Calculated properties

At the PET-OMAD-S (machine-learned potential) level, Al6P5As (space group C222) (under 1 GPa) shows an atomic volume of 20.6 Å^3/atom.

According to r2SCAN+rVV10, La6Bi3AsTe2 (space group C2/m) has a shortest La–As distance of 3.10 Å, a shortest La–Bi distance of 3.22 Å and a shortest La–Te distance of 3.26 Å.

According to r2SCAN, the O 1s photoelectron line of Al2WO6 (space group P42/mnm) (reference: IrO2, in space group 136) has a binding energy with respect to the top of the valence band of 528.90 eV, a core-level ΔEb of -1.10 eV, an initial-state CLS of -2.89 eV and a final-state contribution to the CLS of 1.79 eV.

According to r2SCAN, RbMnO4 (space group Pnma) has a ΔHf of -1.57 eV/atom.

According to r2SCAN, the (1 2 1) surface of olivine-type Ca2SiS4 (S termination above 2 S, from the bulk band edges) has a surface electron affinity of 2.93 eV.

According to HSE06, the Al 2p3/2 photoelectron line of ordered Ga0.5Al1.5O3 (space group R-3) has a binding energy with respect to the top of the valence band of 70.90 eV.

At the HSE06 level, zircon-type ScPO4 (space group I41/amd) (remark: the highest polar mode's) shows a νTO(Γ) of 1091 cm⁻¹.

According to HSE06, Cu2MgSiSeS3 (space group Pmn21) has a ΔHf of -0.81 eV/atom.

At the r2SCAN level, Ba2Au3Si (space group Pmm2) shows a ρλ product along the least favorable axis of 36.4 ×10⁻¹⁶ Ω m².

At the r2SCAN level, RbSeO2Cl (space group P21/m) shows an energy above hull (E_hull) of 10 meV atom⁻¹, a cohesive energy Ec of 3.35 eV/atom and a crystallographic density Dx of 3.19 g cm⁻³.

According to HSE06 + spin-orbit coupling, conduction electrons in ordered Hg0.5Cd0.5Te (space group P-4m2) has a 900 K Seebeck coefficient when doped to 1e+18 carriers per cubic centimeter of -222 uV/K and a 900 K Seebeck coefficient when doped to 1e+19 carriers per cubic centimeter of -122 uV/K.

At the HSE06 level, diffusion of Si-site Sb via Si vacancies in SiC (space group P63mc) (4H, q = -2, unpaired electrons: 1) shows an energy barrier for migration in at least the [1 2 0] direction of 2.87 eV and an energy of the highest-lying transition state in which the impurity atom moves of 1.55 eV.

According to r2SCAN, the (0 1 0) surface of BiScO4 (space group P2/c) (2 O termination above Bi) has a directionally averaged tensile surface stress of 1.6 N/m.

According to r2SCAN, La3Au2In3 (space group P-62m) has a volume-specific absorption cross-section σ_abs/V of a small sphere in H₂O (400–700 nm) of 21 μm²/μm³ and a volume-specific absorption cross-section σ_abs/V of a small sphere in H₂O (700–1350 nm) of 5.0 μm²/μm³.

At the PET-MAD-S 1.6+D3(BJ) (machine-learned potential) level, SrTiV2O8 (space group P-3m1) (initially P-3m1) shows an atomic volume of 14.4 Å^3/atom.

According to PBEsol+DMFT, CaNiGe (space group P4/nmm) has a maximum long-time d-shell magnetic moment in the paramagnetic phase of 0.090 μ_B, a maximum short-time (τ = 0) d-shell moment of 0.975 μ_B and a QP mass enhancement of 1.200.

According to r2SCAN, Ta2Cr3Ge (space group R-3m) has a Ta-site Vzz of -9.97 ×10²¹ V/m², an EFG asymmetry parameter η at the Ta site of 0.00, a magnitude of e²qQ/h at the Ta site of 764 MHz, a highest-frequency Ta NQR line of 164 MHz, a Cr-site Vzz of 6.35 ×10²¹ V/m² and an EFG asymmetry parameter η at the Cr site of 0.60.

According to r2SCAN, ordered AgGaSe0.5S0.5Te (space group P1) has an atomic volume of 26.7 Å^3/atom.

According to r2SCAN+rVV10, C26H32N2O13 (space group C2) has a m*_DOS (electrons) of 3.7 m0, a 300 K effective density of conduction-band states NC of 1.8e+20 cm^-3, an energy difference between the first and second conduction bands of 0.02 eV, an effective hole mass of 15 m0, a mdh* of 11 m0 and an effective DOS Nv (T = 300 K) of 9.2e+20 cm^-3.

According to r2SCAN, the (0 0 1) surface of Ba2Gd(BO3)2Cl (space group P21/m) (Ba termination above Cl, from the bulk band edges) has a surface electron affinity of 0.10 eV.

According to HSE06 + spin-orbit coupling, conduction electrons in BaAgScSe2S (space group Cmcm) has a 900 K Seebeck coefficient when doped to 1e+18 carriers per cubic centimeter of -619 uV/K, a 900 K Seebeck coefficient when doped to 1e+19 carriers per cubic centimeter of -422 uV/K, a 900 K Seebeck coefficient when doped to 1e+20 carriers per cubic centimeter of -233 uV/K and a 900 K Seebeck coefficient when doped to 1e+21 carriers per cubic centimeter of -88 uV/K.

According to HSE06, La4PtIn3 (space group Pmm2) has a frequency of the lowest Γ-point optical mode (negative values denote imaginary frequencies) of -31.02 cm⁻¹.

At the PET-OMat-S (machine-learned potential) level, ordered Hg0.5Mg0.5Se (space group I-42d) shows a Voigt–Reuss–Hill shear modulus of 15.21 GPa, a polycrystalline Young's modulus (Hill) of 40.84 GPa, a second-order elastic constant C11 of 54.31 GPa, a second-order elastic constant C12 of 37.30 GPa, a second-order elastic constant C13 of 37.48 GPa and a second-order elastic constant C33 of 56.90 GPa.

At the HSE06 level, Ba5Gd8Co4O21 (space group I4/m) shows a size of the largest magnetic moment inside any gadolinium atomic sphere of 6.88 μ_B and a size of the largest magnetic moment inside any cobalt atomic sphere of 2.52 μ_B.

At the G0W0+BSE level, CsNO3 (space group Pmmn) shows a binding energy of the lowest zero-momentum exciton of 4.439 eV and an index of refraction at 589 nm (excitons included) of 1.551. In experiments on CsNO3 (hexagonal, P31), the refractive index is 1.55.

At the r2SCAN level, Y6MgIn (space group P4/mmm) shows an atomic volume of 29.9 Å^3/atom.

At the r2SCAN with HSE06 band edges level, the La self-interstitial in rhombohedral perovskite LaAlO3 (defect formation energy minimized over growth conditions) shows an energy of formation for net charge +3 with the electron chemical potential at the VBM of 0.46 eV, an energy of formation for net charge +2 with the electron chemical potential at the VBM of 4.43 eV, an energy of formation for net charge +1 with the electron chemical potential at the VBM of 9.50 eV, an energy of formation for net charge 0 with the electron chemical potential at the VBM of 14.09 eV and an energy of formation for net charge -1 with the electron chemical potential at the VBM of 19.47 eV.

At the HSE06 level, Sc occupying the Ti site at the junction of C49 TiSi2(021) with Si(110) (1.19×10¹⁴ atoms/cm²) (remark: the contact is strongly strained; an idealized interface; the same calculation in r2SCAN failed its lab check) shows an E_rel vs. main interface site, Ti-substitutional, third layer of C49-TiSi2 of 0.00 eV and a relative energy of a dopant substituting for Ti in bulk C49-TiSi2 (main interface site = 0) of 0.88 eV.

According to PET-OMat-S (machine-learned potential), Sc5Cu4Al (space group P4/mmm) (+3% strain applied along the [100] axis) has an atomic volume of 17.8 Å^3/atom.

According to r2SCAN+rVV10, C10H6F3N (space group P212121) has a F 2p PDOS per atom integrated over occupied states of 5.1 and a normalized first moment of the occupied F 2p projected density of states about the VBM of -5.87 eV.

According to r2SCAN + spin-orbit coupling, electrons in In2S3 (space group I41md) has a 600 K Seebeck coefficient when doped to 1e+18 carriers per cubic centimeter of -435 uV/K, a 600 K Seebeck coefficient when doped to 1e+19 carriers per cubic centimeter of -242 uV/K and a 600 K Seebeck coefficient when doped to 1e+20 carriers per cubic centimeter of -89 uV/K.

According to r2SCAN+U, MgMn5O8 (space group I-4m2) has a calculated energy band gap of 1.43 eV.